{"formula": "CuAl", "sg": "P4/mmm", "xc": "HSE06", "lowest zone-center optical phonon frequency (negative if imaginary) [1/cm]": 234.0}
{"formula": "Au5Ge2As3", "sg": "P-1", "xc": "r²SCAN+rVV10", "enthalpy of formation [eV atom⁻¹]": -0.05}